Computed values

- MoFe4Ru (F-43m): r2SCAN meta-GGA computed energy band gap 0.00 eV
- ZnO (I4/m): MS-B86bl computed energy band gap 1.31 eV [observed: ZnO (phase not stated): band gap = 3.37 eV (bulk literature value)]